First-principles data

At the r²SCAN+U level, HoCdMnScO6 in R3 (remark: 4f moments left out) shows a magnetic moment of 0.00 μB/formula unit.
At the r²SCAN level, MnPt2Au6 in C2/m shows a magnetic moment of 0.00 μB/formula unit.
According to r²SCAN, WAlB in Cmcm has a magnetic moment of 0.00 μB/formula unit.
According to r²SCAN, Ag7BiCu8Al16S32 in Cmm2 has a magnetic moment of 0.00 μB/formula unit.
At the r²SCAN level, V3Cr3Pd2 in R32 (remark: doubtful; another spin order may be lower) shows a magnetic moment of 3.27 μB/formula unit.
According to r²SCAN+rVV10, KVF6 in R-3 has a magnetic moment of 0.00 μB/formula unit.
According to PBEsol, δ-FeAl3Si2 in Pbcn has a magnetic moment of 0.00 μB/formula unit.
According to r²SCAN, Sc3ZrP4 in C2/m has a magnetic moment of 0.00 μB/formula unit.